First-principles data

K2CoMn2S4 (C222, no. 21) by r2SCAN+rVV10 -> maximum local moment m_max 3.98 Bohr magnetons, magnetization 0.00 T, magnetic energy difference ΔE = E_other − E_FM (lowest-energy other order) -349.9 meV per magnetic atom
Ca2RhO4 (Pbam, no. 55) by r²SCAN (remark: the magnetic order is undecided) -> maximum local moment m_max 0.53 Bohr magnetons, magnetization 0.14 T, modulus of the electron spin polarization P(E_F) 100 %, magnetic energy difference ΔE = E_other − E_FM (lowest-energy other order) 0.0 meV per magnetic atom
MnPtO4 (P2/m) by r²SCAN -> maximum local moment m_max 2.43 Bohr magnetons, magnetization 0.00 T, magnetic energy difference ΔE = E_other − E_FM (lowest-energy other order) -9 meV per magnetic atom
GdFeF6 (R-3, no. 148) by r2SCAN+U (remark: the magnetic order is undecided) -> maximum local moment m_max 6.83 Bohr magnetons, magnetization 0.18 T, magnetic energy difference ΔE = E_other − E_FM (lowest-energy other order) -3 meV per magnetic atom